[r²SCAN] Ti2PtZn2 (I4/mmm, #139): plasma frequency = 4.75 eV, rms Fermi velocity = 5.59 ×10⁵ m/s, resistivity times mean free path = 12.5 ×10⁻¹⁶ Ω m², lowest plasma frequency = 4.70 eV, highest plasma frequency = 4.86 eV, resistivity times mean free path along best axis = 11.6 ×10⁻¹⁶ Ω m²
[r²SCAN] CsMg4Ga4AlTe12 (P1): volume = 34 Å³ per atom